orthorhombic perovskite SrRuO3, temperature: 300 by Boltzmann equation in PET-OMat, on a structure that the potential relaxed and DFT didn't (remark: without scattering by electrons or spins) -> lattice thermal conductivity along b at 300 K by the Boltzmann equation in a learned potential 3.44 W/(m K), lattice thermal conductivity along c at 300 K by the Boltzmann equation in a learned potential 3.86 W/(m K); vs measured: thermal conductivity = 5.97 W/(m K) (perovskite)
NbB (010) contact on Ba2ZnBi2 (010) by r2SCAN+rVV10 with HSE06 band edges (remark: this method failed a lab check: a barrier's change between two metals on one substrate) -> electron barrier 0.0604 eV, hole barrier -0.0286 eV